Compound	Space group	Method	Result
cubic Cs₂F₆InRb	Fm3̄m	DFT-r2SCAN	cell volume (Z = 4) 847.6 Å³; volume per atom 21.19 Å³
triclinic C₁₈H₁₂CuN₆S₄	P1̄	r2SCAN+rVV10	cell volume (41 atoms) 505.5 Å³
monoclinic NbO₁₀Ta₃	Pm	DFT-PBE	cell volume 197.7 Å³; number of atoms in the cell 14
orthorhombic SSe₂Te₃Zn₆	Aem2	DFT-r2SCAN	cell volume 1200 Å³; number of atoms in the cell 48; volume per atom 24.99 Å³
cubic BiCs₂F₆In	Fm3̄m	DFT-r2SCAN	cell volume 913.2 Å³; number of atoms in the cell 40
orthorhombic RhSc₂Sn₆	Cmmm	DFT-r2SCAN	cell volume 412.6 Å³; number of formula units Z 2
B1 thorium(IV) carbide	-	r2SCAN+rVV10	cell volume 153.0 Å³; number of formula units Z 4
orthorhombic Cd₃S₂Se₂Zn	Cmm2	DFT-r2SCAN	cell volume 407.2 Å³; number of atoms in the cell 16
orthorhombic AlAuS₂	Pccm	vdW-DF3-opt1	cell volume 173.9 Å³; number of atoms in the cell 8
Ga2TeSe	P3m1	MACE-MPA-0+D3(BJ) (machine-learned potential)	cell volume (8 atoms) 214.9 Å³
ZnGeN2	R-3m	SevenNet-l3i5 (machine-learned potential)	cell volume (hexagonal axes) 120.5 Å³; number of atoms in the cell 12; volume per atom 10.05 Å³
Li5PO	P4/mmm	MS0	cell volume 75.10 Å³; number of atoms in the cell 7
KUF6	R-3	DFT-r2SCAN	cell volume (hexagonal axes) 383.2 Å³; number of formula units Z 3
metacinnabar (mercury(II) sulfide)	-	PBEsol+D3(BJ)	cell volume (Z = 4) 201.7 Å³; volume per atom 25.21 Å³
orthorhombic Co₂SiTa₂	Immm	DFT-PBE	cell volume 138.8 Å³; number of atoms in the cell 10; volume per atom 13.88 Å³
tetragonal CdGeO₄Rb₂	I4̄	DFT-PBEsol	cell volume (Z = 2) 283.8 Å³